Computed values

BiSbTe3 in No. 11 | r2SCAN+rVV10 | d_NN(Sb–Te): 2.98 Å | d_NN(Bi–Te): 3.01 Å
K2PaS6U in No. 123 | r2SCAN+rVV10 | E above hull: 22 meV atom⁻¹ | cohesive energy E_c: 4.99 eV per atom | theoretical density: 4.38 g/cm^3 | SOC-corrected formation energy: -1.690 eV per atom
aluminum orthoniobate (AlNbO4) in No. 119, +2% (001) biaxial strain | HSE06+BSE | binding energy E_b of the lowest-energy direct exciton: 0.528 eV | energy of the first bright exciton: 2.773 eV | index of refraction at 589 nm (excitons included): 2.297
CoCuSi2Y in No. 119 | r2SCAN | CIELAB lightness L*: 73 | a*: 8 | CIELAB b* (+ yellow, − blue): 2 | C* value in CIELAB color space: 8
C8H10K4O13 (20-1) surface in No. 5, outermost layer K, subsurface KO, from the bulk band edges | r2SCAN+rVV10 | E_vac − E_VBM: 5.53 eV
barium aluminum borate difluoride (BaAl(BO3)F2) in No. 190, N dopant on an O site (N_O) | HSE06 | (+3/+2) level relative to the valence band maximum: 0.94 eV | (+3/+2) level's depth below the conduction band minimum: 7.36 eV | acceptor ionization energy (0/-1): 3.42 eV | (0/-1) level's depth below the conduction band minimum: 4.88 eV
PrGa in Cmcm | r2SCAN | Pr local moment (4f moments not included): 0.09 μB
Ca2GaO6Sb in No. 87 | r2SCAN+D3(BJ) | static dielectric constant: 21.1
Al4Ba6O15Sc2 in No. 13, vacant Ba site (Va_Ba), Wyckoff site 4g, x = 0.03, y = 0.25, z = 0.59 | r2SCAN with HSE06 band edges (remark: further charges may be stable) | acceptor ionization energy (0/-1): 1.10 eV | (0/-1) level's depth below the conduction band minimum: 4.27 eV | (-1/-2) level relative to the valence band maximum: 1.29 eV | (-1/-2) level's depth below the conduction band minimum: 4.08 eV
YMgCd in P-62m, (0001) surface | r2SCAN | surface energy σ: 1.10 J/m2
Mg2HfCo9 in R-3m | r2SCAN | EFG tensor eigenvalue V_zz for Mg: 0.09 ×10²¹ V/m² | Mg-site field-gradient asymmetry parameter: 0.00 | absolute value of the nuclear quadrupole coupling constant of magnesium: 0.439 MHz | highest Mg NQR frequency: 0.132 MHz | EFG tensor eigenvalue V_zz for Hf: 24.1 ×10²¹ V/m² | Hf-site field-gradient asymmetry parameter: 0.00
gamma-tin difluoride, electrons in the conduction band | HSE06 + SOC | maximum power factor divided by relaxation time at 300 K with a Seebeck coefficient magnitude of at least 100 μV/K: 9.1 ×10¹⁰ W/(m K² s)
FP3Sr5 in No. 193 | r2SCAN+rVV10 | d_NN(Sr–F): 2.76 Å | d_NN(Sr–P): 3.00 Å
NSe5Ti4 in No. 12 | r2SCAN | ⟨ε_2^inter⟩ (800–2500 nm): 15
Mg3Sc4 in No. 139 | r2SCAN | plasma energy ħω_p: 3.04 eV | square root of the mean-square Fermi velocity: 4.08 ×10⁵ m/s | figure of merit ρ_0λ: 24.6 ×10⁻¹⁶ Ω m² | ħω_p,min: 0.60 eV | maximum plasma frequency: 3.70 eV | best-axis ρλ: 16.7 ×10⁻¹⁶ Ω m²
PbSnO3–BaTiO3 heterointerface, coherently strained to (001)-oriented PbSnO3 | a dielectric-dependent hybrid + SOC (remark: this method failed a lab check: barrier for electrons) | electron barrier from PbSnO3 into BaTiO3: -0.205 eV
β-trisilicon tetranitride in No. 176, Ge–Mg defect pair (Ge_Si–Mg_Si) | HSE06 (remark: the host may rearrange around Ge_Si–Mg_Si(+1)) | binding energy (Ge_Si[0] + Mg_Si[0] + h⁺ -> (Ge_Si-Mg_Si)[+1], positive if bound): 0.15 eV
F4NpO2Tl2 in No. 12 | r2SCAN | net magnetic moment μ: 0.11 μB per atom
Ag3BaZn2 in No. 63 | r2SCAN | theoretical bandgap energy: 0.00 eV
Ba8In8O19 in No. 8 | PBE0 | static dielectric constant: 16.1
Os (0001)/HfO2 (111) (baddeleyite type) | r2SCAN+rVV10 with HSE06 band edges | electron barrier height: 2.22 eV
monoclinic calcium pyroniobate, evaluated at temperature T = 300 K | r2SCAN | a-axis κ_ph within one 100 nm crystallite: 2.7 W/(m·K) | κ_L along b in a single 100 nm grain: 2.0 W/(m·K) | single-grain lattice thermal conductivity κ_l (c axis, 100 nm grain): 1.3 W/(m·K)
FeMnO6Y2 in No. 14 | r2SCAN+U | effective mass of holes in the b direction: 0.66 m_0 | m_h* (∥ a): 0.74 m_0 | effective hole mass along the ab-plane normal: 42 m_0
Si2S3 in Pnma | TASK | theoretical difference between the minimum direct gap and the fundamental gap with the TASK functional: 0.03 eV